Computed values

Formula	Space group	System	Functional	Remark	Result
Y8PtGe3Te4	R-3m	-	r2SCAN+rVV10	-	colour CIELAB (L*) 65; colour CIELAB (a*) 5; colour CIELAB (b*) 0.00; colour CIELAB (C*) 5
SrYF5	C2/c	Tm(Y) defect, in the growth regime where the defect forms most readily	r2SCAN with HSE06 band edges	further charges may be stable	formation energy with Fermi level in mid gap 0.10 eV
FrCuBr2	P42/m	-	r2SCAN+rVV10	-	electron density of states mass 0.42 m_e; effective density of conduction states at 300 K 6.9e+18 per cm³; distance to the next conduction band 1.67 eV; hole mass 23 m_e; hole density of states mass 19 m_e; effective density of valence states at 300 K 2.1e+21 per cm³
Ga7BN8	Cm	-	r2SCAN shifted to the HSE06 gap	-	refractive index at long wavelengths 2.23; electronic permittivity 4.98; refractive index at 589 nm 2.29; birefringence at long wavelengths 0.024; birefringence at 589 nm 0.026; Abbe number 26
NaLiB4O7	Fdd2	-	DFT-r2SCAN	-	quadrupole coupling size (Li) 0.053 MHz; highest NQR line (Li) 0.029 MHz
Ta2W3CN4	P3m1	-	DFT (LDA)	-	volume 10.2 Å³ per atom
alpha-Li4Zn(PO4)2	-	-	DFT-HSE06	-	calculated least direct gap 6.83 eV; calculated band gap with spin-orbit coupling 6.83 eV
CaPt2In7	I4/mmm	-	DFT-r2SCAN	-	field gradient Vzz (Ca) 0.67 ×10²¹ V/m²; field gradient's asymmetry (Ca) 0.00; quadrupole coupling size (Ca) 0.661 MHz; highest NQR line (Ca) 0.142 MHz
Tl3V2F7	I4/mmm	-	r2SCAN+U shifted to the HSE06 gap	-	calculated onset above band gap 0.29 eV; onset of direct absorption at 10 per μm 5.25 eV; direct absorption at 589 nm 0.47 per μm; efficiency of an ideal solar cell 0.5 μm thick by direct absorption 13.9 %
AgScCl4	C2/m	-	r2SCAN+rVV10	-	hole density of states mass 2.9 m_e; effective density of valence states at 300 K 1.3e+20 per cm³; distance to the next valence band 0.76 eV
YGaI2Cl2	P-1	-	DFT (LDA)	doubtful	mean electron effective mass 1.23 electron masses
Ca3Pt6SiB2	R-3m	-	DFT-r2SCAN	-	absorption of a small sphere in water (400 to 700 nm) 22 μm²/μm³; absorption of a small sphere in water (700 to 1350 nm) 5.7 μm²/μm³
AgMnSe2	R3m	(11-20) surface, 7.3 Å film	optPBE-vdW	not the ground state; doubtful: it includes the strain energy of another functional's geometry	surface energy 0.40 J/m²
LiPO2	P21/m	-	TM	-	hole mass (harmonic mean over directions) 1.499 m_e
C20H8Br2Mn2O8S2	P-1	-	r2SCAN+rVV10	-	volume 13.0 Å³ per atom
C8H8HgN4S2	Fdd2	-	r2SCAN+rVV10	-	shear modulus 5.2 GPa; Young's modulus 14.0 GPa; Poisson ratio 0.35; density 2.57 g/cm³; hydrostatic bulk modulus 15.4 GPa; universal anisotropy index 2.3
Y2MnNpO8	C2/m	-	DFT-HSE06	-	calculated band gap 2.41 eV
YMg5Pt	Cmcm	-	DFT-r2SCAN	-	field gradient Vzz (Y) 8.33 ×10²¹ V/m²; field gradient's asymmetry (Y) 0.58
AuGaSe2	C2	-	DFT-HSE06	-	calculated least direct gap 2.61 eV
Mn2Pd9Bi	P4/mmm	-	DFT-r2SCAN	-	field gradient Vzz (Mn) 0.03 ×10²¹ V/m²; field gradient Vzz (Bi) 6.26 ×10²¹ V/m²; field gradient's asymmetry (Bi) 0.00; quadrupole coupling size (Bi) 63.9 MHz; highest NQR line (Bi) 10.6 MHz
GdScS2I2	Pmm2	-	r2SCAN+rVV10	-	electrons per atom (filled shells, I 5p) 5.3; band centre from the valence band top (filled shells, I 5p) -1.34 eV
KCu3S2	C2/m	neutral Cu vacancy, Cu-rich	DFT-r2SCAN	-	formation energy -0.14 eV
Mg2Fe2Te2O9	Pbam	temperature: 300	Boltzmann equation in PET-OMat, on a structure that the potential relaxed and DFT didn't	-	share of the lattice thermal conductivity that is tunnelling between modes at 300 K by the Boltzmann equation in a learned potential 20.00 %; share of the heat-carrying phonons' scattering that is by four-phonon collisions at 300 K by the Boltzmann equation in a learned potential 12.0 %; free path beyond which half of the heat is carried at 300 K by the Boltzmann equation in a learned potential 9.3 nm; lattice thermal conductivity along a at 300 K by the Boltzmann equation in a learned potential 2.16 W/(m K); lattice thermal conductivity along b at 300 K by the Boltzmann equation in a learned potential 1.95 W/(m K); lattice thermal conductivity along c at 300 K by the Boltzmann equation in a learned potential 2.50 W/(m K)
tetragonal BaNb4O6(001) grown on hexagonal LaGa2(10-12)	-	-	r2SCAN+rVV10	-	work of separation 2.20 J/m²; shortest distance across 2.42 Å; contact potential 0.85 eV
MgInSnBi	P4mm	(110) surface, 14.6 Å film	DFT-PBEsol	-	work function 3.99 eV
L12 ScRh3(100) grown on tetragonal TiAl3(001)	-	-	r2SCAN+rVV10	-	work of separation 6.27 J/m²; shortest distance across 2.58 Å; contact potential 0.600 eV
CdZn4S2Se3	R3m	biaxially strained by +2.4% in the (0001) plane, cell otherwise fixed	Stillinger-Weber (force field)	-	energy relative to the unstrained cell 12.99 meV/atom; mean in-plane stress, positive in tension 3.769 GPa
CaAg on AlGaN2(0001)	-	-	r2SCAN with HSE06 band edges	this method failed its lab check	electron barrier 1.74 eV; hole barrier 2.44 eV
CaIn2P2	P63/mmc	O on P's site	r2SCAN with HSE06 band edges	-	transition level above valence band (-1/-2) 0.77 eV; transition level below conduction band (-1/-2) 0.35 eV; transition level above valence band (-2/-3) 0.86 eV; transition level below conduction band (-2/-3) 0.26 eV
ditantalum pentoxide	C2/m	T/K = 600	DFT-r2SCAN	-	lattice thermal conductivity 5.5 W/(m K); isotopically pure lattice thermal conductivity 5.5 W/(m K); lattice thermal conductivity in 100 nm grains 4.9 W/(m K); lattice thermal diffusivity 2.0 mm²/s; isochoric heat capacity 2.75 MJ/(m³ K); heat capacity weighted anharmonic linewidth percent of frequency 6.6
NdBi2O4I	P4/mmm	Te on I's site	r2SCAN with HSE06 band edges	-	emission width at 300 K (electron capture at charge 0) 0.34 eV
Ba2RhAg	R3m	-	r2SCAN+rVV10	-	elastic constant (C11) 49.9 GPa; elastic constant (C12) 38.7 GPa; elastic constant (C13) 5.4 GPa; elastic constant (C33) 21.6 GPa; elastic constant (C44) 1.9 GPa; elastic constant (C14) 0.9 GPa